Calculated properties

Formula, Symmetry, Functional, Remark, Result
Cu2GeSTe2, "Imm2, #44", DFT-PBEsol, -, cell volume (Z = 2) 278.4 Å³
GeSiCSn, "I2_12_12_1, #24", DFT-PBEsol, -, cell volume (Z = 4) 284.4 Å³
ilmenite-type MnGeO3, R-3, DFT-PBE, -, cell volume (hexagonal axes) 323.2 Å³; number of atoms in the cell 30
Cr4Zn, "I4/m, #87", DFT-PBEsol, -, cell volume 115.7 Å³; number of formula units Z 2
Ba2AgAl7, "P4mm, #99", DFT-r2SCAN, -, cell volume 234.9 Å³; number of atoms in the cell 10; volume per atom 23.49 Å³
Sb4Te3Se3, "R3m, #160", rev-vdW-DF2, -, cell volume (hexagonal axes) 894.9 Å³; number of formula units Z 3
Tl2As2HfS6, "P-3, #147", PW91, -, cell volume (Z = 1) 291.9 Å³
PbSn2C3, "P3m1, #156", DFT-PBE, -, cell volume 106.0 Å³; number of formula units Z 1
TaPd9In2, I4/mmm, DFT-PBEsol, -, cell volume (Z = 4) 737.8 Å³
BaGaSiH, "P3m1, #156", r2SCAN+rVV10, -, cell volume (4 atoms) 81.84 Å³
Be7O6S, "R3, #146", DFT-r2SCAN, -, cell volume (hexagonal axes) 326.3 Å³; number of atoms in the cell 42; volume per atom 7.770 Å³
cubic ZrC, -, MS2, -, cell volume (Z = 4) 103.3 Å³; volume per atom 12.92 Å³
Y2NiMnO6, P-6m2, MACE-MPA-0 (machine-learned potential), -, cell volume (Z = 1) 129.1 Å³
Sr2CoSbO6, "I4/m, #87", DFT-r2SCAN, not the ground state; doubtful, cell volume 249.1 Å³; number of formula units Z 2
InSc2N3, "I4/mmm, #139", DFT-r2SCAN, -, cell volume (Z = 2) 142.9 Å³
La2Zn2SiGe, P-6m2, DFT-PBEsol, -, cell volume 132.2 Å³; number of atoms in the cell 6; volume per atom 22.04 Å³